DFT results

| crystal | space group | functional | reflectance dip wavelength [nm] | dip reflectivity R$_{dip}$ [%] |
|---|---|---|---|---|
| SrMg$_{2}$Ag | Cmcm, no. 63 | r²SCAN | 640 | 57 |
| praseodymium monosilicide (PrSi) | Pnma, no. 62 | r²SCAN | 420 | 43 |
| Y$_{3}$Mg$_{2}$Ir$_{2}$PtZn | Amm2, no. 38 | r²SCAN | 520 | 52 |
| CaCuIn$_{2}$ | Cmcm, no. 63 | r²SCAN | 660 | 55 |
| MnCuAuZn | F-43m, no. 216 | r²SCAN | 470 | 32 |
| SrLaSi$_{3}$ | Cmcm, no. 63 | r²SCAN | 480 | 35 |
| MgNiAl9 | P63/mmc | r²SCAN | 660 | 70 |
| ordered Rb$_{0.5}$Na$_{0.5}$Hg$_{2}$ | P6/mmm, no. 191 | r²SCAN | 510 | 36 |
| Ba3PdCu | P21/m | r²SCAN | 460 | 38 |
| Co2Pd2O7 | Fd-3m | r2SCAN+U | 610 | 23 |
| BaSrPtAg | F-43m | r²SCAN | 520 | 45 |
| Sr$_{2}$MgCu$_{3}$Sn$_{4}$ | P-4m2, no. 115 | r²SCAN | 550 | 36 |